1. lithium strontium selenide Li<sub>2</sub>SrSe<sub>2</sub> [No. 164]: SCAN+rVV10 unit cell volume (Z = 1) 114.4 Å³